Computed values

crystal, space group, system, functional, remark, result, experiment
Pt2PdGa, "Fmmm, no. 69", -, r²SCAN, -, stiffness coefficient c44 59.4 GPa; stiffness coefficient c55 83.9 GPa; stiffness coefficient c66 83.3 GPa, -
LaBiO2Se, "P21/m, no. 11", -, r²SCAN, -, "Pugh's ratio B/G 4.56; longitudinal sound velocity 3.75 km/s; transverse sound velocity 1.54 km/s; mean sound speed 1.75 km/s; Debye temperature (ΘD) 188 K; κL,min 0.50 W/mK", -
CaLaMgSn, "F-43m, no. 216", -, r²SCAN, -, shear modulus 21.0 GPa; Young's modulus E 53.6 GPa; Poisson coefficient 0.28; volumetric mass density 4.52 g/cm³; bulk modulus −V(∂P/∂V) 40.2 GPa; elastic anisotropy index Aᵁ 4.1, -
ordered W0.75Mo0.25, "Pm-3n, no. 223", -, OFR2, -, density of states N(E) averaged over approximately EF ± 0.2 eV 0.339 states/eV per atom, -
Mg2CdZn2Te5, I-4m2, holes, HSE06+SOC, -, maximum S²σ/τ at room temperature 5.1 ×10¹⁰ W/(m K² s); maximum S²σ/τ at 600 K 13 ×10¹⁰ W/(m K² s); maximum S²σ/τ at 900 K 22 ×10¹⁰ W/(m K² s), -
Ca4In2O, "I41/amd, no. 141", -, r²SCAN, -, nearest-neighbour bond length d(Ca–O) 2.34 Å; first-neighbor distance r(In–In) 3.24 Å, -
ordered YSb0.2P0.8, "Immm, no. 71", -, GGA-PBEsol, -, B0 85 GPa, -
Pd6SnTeS, "I4mm, no. 107", -, r²SCAN, -, modulus of the sulfur nuclear quadrupole coupling e²Qq/h 3.83 MHz; maximum sulfur nuclear quadrupole resonance (NQR) frequency 1.91 MHz, -
jadeite (NaAlSi2O6), C2/c, -, r²SCAN, -, B0 139 GPa, "bulk modulus 125 GPa (jadeite, powder, K0' = 5, high-pressure X-ray diffraction)"
SbI3Br2Cl6, "P-1, no. 2", P = 3 GPa, HSE06+D3(BJ), -, lowest zone-center optical phonon frequency (negative if imaginary) 55.33 cm^-1, -
Fm-3m Pd(100) on F-43m TiPtGe(100), -, -, r2SCAN+rVV10, -, shortest distance across the interface 2.50 Å; interface dipole potential 0.73 eV, -
CuAl2-type iron digermanide, -, -, r²SCAN, -, mean on-site force constant Φii of Fe 164 N/m; mean on-site force constant Φii of Ge 110 N/m, -
HfZr4N, "C2/c, no. 15", -, r2SCAN with the coupling to phonons, -, r2SCAN Sommerfeld coefficient 11.26 mJ/(mol K²), -
(11-20) MgSc2Pd4Sn surface, "R-3m, no. 166", slab thickness = 9.1 Å, HISS, doubtful: it includes the strain energy of another functional's geometry, γ_surf 1.25 J m-2, -
Al2SnO(BO3)2, R32, -, r²SCAN, -, n (E ⊥ c) 1.745; index of refraction for c-polarized light 1.611, -
Co2PdP, "Cmcm, no. 63", -, r²SCAN, -, colour parameter L* 79; CIELAB red-green coordinate a* 1; CIELAB yellow-blue coordinate b* 5; C* 5, -
Y2Rh2O7, Fd-3m, -, r²SCAN, -, Curie temperature 182 K; mean-field estimate of the ordering temperature 308 K; Weiss constant θ 308 K; energy width of the spin-wave spectrum 220 meV, -
Ba7BiSb2O2, I4/mmm, -, r2SCAN+rVV10, -, bare intraband plasma frequency ħω_p 1.84 eV; lowest of the three principal unscreened plasma energies 1.23 eV; energy of the lowest-lying plasmon 1.02 eV; width Δ(ħω) of the transparency band above the plasmon 0.00 eV; total solar absorptance of an opaque surface 71 %; VLT (10 nm film) 51 %, -
LaInBi2, "P4/mmm, no. 123", -, r2SCAN+rVV10, -, PDOS(EF) of lanthanum 5d orbitals per eV per atom of La 0.67; PDOS(EF) of lanthanum 4f orbitals per eV per atom of La 0.089; PDOS(EF) of indium 5s orbitals per eV per atom of In 0.044; PDOS(EF) of indium 5p orbitals per eV per atom of In 0.25; PDOS(EF) of bismuth 6s orbitals per eV per atom of Bi 0.019; PDOS(EF) of bismuth 6p orbitals per eV per atom of Bi 0.38, -
Sr5In2Bi6, "Pbam, no. 55", -, r2SCAN+rVV10, -, mean Bader charge on strontium atoms 1.39 e; mean Bader charge on indium atoms 0.19 e; mean Bader charge on bismuth atoms -1.22 e, -
C10H15N3O8, P1, -, r2SCAN+rVV10, -, energy above the convex hull 161 meV/atom; E_coh per atom 4.73 eV atom⁻¹; volumetric mass density 1.70 g/cm³, -
BaV2MoO8, "C2/m, no. 12", -, r2SCAN+U shifted to the HSE06 gap, -, calculated absorption edge offset above Eg 0.17 eV; absorption threshold for vertical transitions at α = 10 μm⁻¹ 2.54 eV; direct absorption coefficient at 589 nm 0.10 per μm; ideal PCE at 0.5 μm absorber thickness (direct transitions only) 16.7 %, -
Pt4PdCu4, "I4/mmm, no. 139", -, GGA-PBEsol, without LO-TO splitting, highest optical phonon frequency at Γ 218 cm^-1, -
ordered InP0.6As0.4, "C2, no. 5", -, GFN1-xTB (tight binding), -, Debye characteristic temperature from elastic data 220.1 K, -